Zn6Ga12Sn in R-3m by r²SCAN => formation energy from the elements 0.10 eV atom⁻¹
SrSnF6 in R-3m by r²SCAN => formation energy from the elements -3.31 eV atom⁻¹
Li8Bi2PdO10 in C2/m by r²SCAN => formation energy from the elements -1.65 eV atom⁻¹
ScCu2 in I4/mmm by SCAN => formation energy from the elements -0.29 eV atom⁻¹